Calculated properties

crystal; symmetry; theory; volume after relaxation with a machine-learning potential only [Å3/atom]; formation energy E_f from a purely MLIP-based relaxation [eV per atom]; ML-predicted energy above hull at the ML-relaxed geometry [meV/atom]
Cs₃Sm₂Cu₂Se₆; No. 65; the learned potential PET-OMat, at its own relaxed structure and not DFT's; 30.56; -1.224; 51